Simulation summary

Q: What does r2SCAN+U give for EuMn2O3 in P-3m1?
A: The opaque-surface solar absorptance α_sol is 82 %, the VLT (10 nm film) is 84 %, the width of the hyperbolic region is 0.00 eV and the mean imaginary dielectric constant ε₂ due to interband transitions at wavelengths of 800 to 2500 nm is 4.1.

Q: What does r2SCAN+U+rVV10 give for α-vanadyl sulfate in P4/n?
A: The ∂E_g/∂p is -23.0 meV/GPa, the computed band-gap deformation potential dE_g/d ln V is 1.22 eV, the computed slope of the minimum direct gap vs. ln(V/V_0) is 2.59 eV, the normalized volume derivative of the magnetic moment, (V/M)(dM/dV) is 0.12 and the bulk modulus of elasticity is 53.0 GPa.

Q: What does r2SCAN+rVV10 with HSE06 band edges give for the Ir (001)–GeO2 (101) (rutile type) interface?
A: The n-type barrier height is 1.11 eV.

Q: What does PBEsol+DMFT give for La2CoAuC in P4/mmm?
A: The largest screened d-shell local moment in the paramagnetic phase is 0.192 μ_B, the largest unscreened (instantaneous) d-shell local moment is 1.504 μ_B and the mass enhancement factor is 1.185.

Q: What does DFT-r2SCAN give for hexagonal CoNiP in P-62m?
A: The volume per atom is 10.5 A^3/atom.

Task: estimate the PBEsol+D3 result for Mg4SeTe3 in R3m ((0001) in-plane biaxial strain of -2.4%).
Answer: volume per atom 30.3 A^3/atom

Q: What does DFT-PBEsol give for CsRbV2N4 in F-43m (remark: doubtful: two programs disagree under PBEsol)?
A: The mean high-frequency relative permittivity is 15.58 and the zero-frequency electronic refractive index (directional average) is 3.948.

Task: estimate the r2SCAN+rVV10 result for Cs3CePu2Te6 in C2/m.
Answer: electron occupation of the 5f subshell per plutonium atom 5.3, normalized first moment of the occupied Pu 5f projected density of states about the VBM -1.05 eV, electron occupation of the 5s subshell per tellurium atom 1.7, normalized first moment of the occupied Te 5s projected density of states about the VBM -10.60 eV, electron occupation of the 5p subshell per tellurium atom 4.7 and normalized first moment of the occupied Te 5p projected density of states about the VBM -2.07 eV

Task: estimate the r2SCAN+rVV10 result for DyYS2Br2 in Pmm2 (remark: 4f levels left out).
Answer: hull distance 2 meV per atom and mass density 4.54 g/cc

Task: estimate the r2SCAN+rVV10 result for C24H40O2 in P-1.
Answer: computed minimum direct band gap 4.40 eV

Q: What does DFT-r2SCAN give for Sc4Mg3Pt in P4/mmm?
A: The plasma energy ħω_p is 3.33 eV, the v_F,rms is 3.71 ×10⁵ m/s, the electrical resistivity times electron MFP is 18.0 ×10⁻¹⁶ Ω m², the minimum plasma energy ħω_p is 3.21 eV, the largest principal value of ω_p is 3.38 eV and the ρ_0λ along the best axis is 17.3 ×10⁻¹⁶ Ω m².

Task: estimate the mBJ result for KLaTi2O6 in Amm2 (remark: doubtful).
Answer: hole effective mass (harmonic mean over directions) 1.635 m_e